First-principles data

| Crystal | Theory | Cell volume V (6 atoms) [Å³] |
|---|---|---|
| rutile tin(IV) oxide | PET-OMAD-S (machine-learned potential) | 73.08 |